formula	space group	theory	current spin polarization [%]
V2Cr2GaSe8	Imm2	r2SCAN	86
AuGdEuTe3	P2_1/m	r²SCAN+rVV10	90
UHg2Cl5	I4/mmm	r²SCAN+rVV10	-8
CdCu3K2F12	R-3m	r2SCAN	-62
WMn2Sr3O9	P-3m1	r²SCAN+U	100
Mn3O13P3	P2_1/m	r²SCAN+U	100
Ga2Eu3P4	C2/c	r2SCAN	100
PuCaTe2	P-3m1	r²SCAN+rVV10	-38